| crystal | symmetry | theory | volume of the unit cell (Z = 1) [Å³] |
|---|---|---|---|
| Al2Na2O6Sn | P-31m, no. 162 | r2SCAN | 124.8 |